{"compound": "Li4AlRhO6", "space_group": "C2", "method": "r2SCAN meta-GGA", "saturation magnetization [T]": 0.23, "spin polarisation at the Fermi level [%]": -100}
{"compound": "La5MnO16Os3", "space_group": "P-1, #2", "method": "r2SCAN+U", "energy separation to the next valence band of the same spin [eV]": 0.00}
{"compound": "scandium vanadate", "space_group": "Cmcm, #63", "system": "Mo_V defect", "method": "r2SCAN with HSE06 band edges", "remark": "further charges may be stable", "number of unpaired electrons in the +1 charge state": 0.00, "number of unpaired electrons in the 0 charge state": 1}
{"compound": "BaZrO3(100) on a WN(10-10) substrate", "method": "r2SCAN+rVV10", "remark": "it rests on a soft mode; this method missed its lab check", "out-of-plane static dielectric constant of the film": 48.9}
{"compound": "CdPb3S2Se2", "space_group": "Pmm2", "method": "HSE06 hybrid DFT", "formation enthalpy [eV/atom]": -0.57}
{"compound": "Ag2CdSiTe3S", "space_group": "Cm", "method": "HSE06 + SOC", "intrinsic electrical conductivity in the most conductive direction divided by the relaxation time at 600 K [×10¹⁸ per Ω m s]": 7.6e-05, "intrinsic electrical conductivity in the most conductive direction divided by the relaxation time at 900 K [×10¹⁸ per Ω m s]": 0.0061, "undoped electrical conductivity over relaxation time along the second principal axis at 600 K [×10¹⁸ per Ω m s]": 5.6e-05, "undoped electrical conductivity over relaxation time along the second principal axis at 900 K [×10¹⁸ per Ω m s]": 0.0042, "intrinsic conductivity per relaxation time σ/τ at 600 K along the least conductive axis [×10¹⁸ per Ω m s]": 4.8e-05, "intrinsic conductivity per relaxation time σ/τ at 900 K along the least conductive axis [×10¹⁸ per Ω m s]": 0.0037}
{"compound": "C16H14IN3S2", "space_group": "P1, #1", "method": "r2SCAN+D3(BJ)", "density [g/cm³]": 1.813, "nearest-neighbor distance averaged over all atoms [Å]": 1.219, "lattice parameter a [Å]": 4.012, "unit-cell edge length b [Å]": 7.761, "lattice parameter c [Å]": 13.10, "average S-site bond length (2 nearest neighbors) [Å]": 1.773}
{"compound": "CaLa2Mg", "space_group": "P4/mmm, #123", "system": "(110) surface plane, 5.7 Å thin film", "method": "r2SCAN meta-GGA", "specific surface energy [J/m²]": 0.65}
{"compound": "BiSe6Sn3", "space_group": "P21/m, #11", "method": "r2SCAN+rVV10", "elastic constant C44 [GPa]": 14.4, "elastic constant C55 [GPa]": 17.7, "elastic constant C66 [GPa]": 26.2, "elastic constant C15 [GPa]": 4.2, "elastic constant C25 [GPa]": 6.3, "elastic constant C35 [GPa]": -0.4}
{"compound": "BaO6OsSc", "space_group": "P312, #149", "method": "r2SCAN meta-GGA", "ω_p [eV]": 0.57, "root mean square (RMS) electron velocity on the Fermi surface [×10⁵ m/s]": 0.79, "ρ·λ [×10⁻¹⁶ Ω m²]": 126, "minimum unscreened plasma frequency [eV]": 0.51, "Drude plasma energy (maximum over directions) [eV]": 0.68, "ρ_0λ along the best axis [×10⁻¹⁶ Ω m²]": 90.0}
{"compound": "In2KO2Rb", "space_group": "Cm, #8", "method": "r2SCAN meta-GGA", "Rb-site V_zz [×10²¹ V/m²]": -4.64, "η_Q(Rb)": 0.75, "Rb NQCC (absolute value) [MHz]": 15.0, "maximum rubidium nuclear quadrupole resonance (NQR) frequency [MHz]": 8.17, "K-site V_zz [×10²¹ V/m²]": -1.60, "η_Q(K)": 0.30}
{"compound": "GeSSnTe", "space_group": "R3m, #160", "system": "ε_biax = +2.4% in the (0001) plane", "method": "MACE-MPA-0 (machine-learned potential)", "energy relative to the unstrained structure [meV per atom]": 5.383, "average in-plane stress (tensile positive) [GPa]": 1.255}
{"compound": "Ca3Cu2F2O4", "space_group": "I4/mmm, #139", "method": "r2SCAN meta-GGA", "average spin moment per Cu atom including induced moments [Bohr magnetons]": 0.59}
{"compound": "GaNi8", "space_group": "I4/mmm, #139", "method": "DFT (PBEsol)", "lowest q = 0 optical phonon frequency ν_opt (minus sign if imaginary) [1/cm]": 167.2}
{"compound": "chromium pentafluoride", "space_group": "Pbcm, #57", "method": "HSE06 hybrid DFT", "calculated bandgap energy [eV]": 3.11}
{"compound": "CuAu(101) on LaScO3(001) (orthorhombic perovskite structure)", "method": "r2SCAN+rVV10", "remark": "this method failed a lab check: a work of adhesion's change between two substrates", "work of interfacial separation per unit area [J/m²]": 1.16, "work of adhesion (capped at twice the metal surface energy) [J/m²]": 1.16, "wetting angle [°]": 100}
{"compound": "Ni6O7", "space_group": "R-3", "method": "r2SCAN meta-GGA", "remark": "the magnetic order is undecided", "largest atomic magnetic moment [Bohr magnetons]": 1.58, "saturation magnetization [T]": 0.19, "modulus of the electron spin polarization P(E_F) [%]": 93, "E(lowest non-FM order) − E(FM) [meV per magnetic atom]": -42}
{"compound": "Ba3O12Sn4Sr", "space_group": "Pmmm, #47", "method": "r2SCAN meta-GGA", "electron DOS effective mass [m_e]": 0.21, "N_c at room temperature [cm^-3]": 2.3e+18, "gap to the next-higher conduction band [eV]": 2.34, "valence-band hole effective mass [m_e]": 2.2, "hole DOS mass m_dh [m_e]": 5.0, "hole effective density of states (Nv) at room temperature [cm^-3]": 2.8e+20}
{"compound": "LiPaS4Tl", "space_group": "P21/m, #11", "method": "HSE06 hybrid DFT", "calculated bandgap energy [eV]": 0.00}
{"compound": "K4Y3USe8", "space_group": "R-3m", "method": "r2SCAN+rVV10 shifted to the HSE06 gap", "zero-frequency electronic refractive index": 2.42, "ion-clamped dielectric constant": 5.87, "refractive index at 589 nm": 2.22, "birefringence Δn at long wavelengths": 0.380, "Δn at 589 nm": 0.017, "photon energy at which the direct absorption coefficient reaches 1 μm⁻¹ [eV]": 1.10}
{"compound": "AgCIrSr2", "space_group": "P4/mmm, #123", "method": "r2SCAN+SOC", "mean atomic volume [Å³ per atom]": 23.4}
{"compound": "CdGaNO", "space_group": "Pca21, #29", "system": "Ho_Cd defect", "method": "r2SCAN with HSE06 band edges", "remark": "4f levels left out", "(0/+1) CTL above the VBM [eV]": 1.63, "(0/+1) CTL below the CBM [eV]": 0.02}
{"compound": "SrEuCu2Se2F2", "space_group": "P4mm", "method": "r2SCAN meta-GGA", "magnetic moment [μB per atom]": 0.88}
{"compound": "As4Mg2SiSn", "space_group": "I-4, #82", "method": "r2SCAN+rVV10", "elastic constant C11 [GPa]": 89.6, "elastic constant C12 [GPa]": 45.4, "elastic constant C13 [GPa]": 50.1, "elastic constant C33 [GPa]": 75.8, "elastic constant C44 [GPa]": 40.0, "elastic constant C66 [GPa]": 34.0}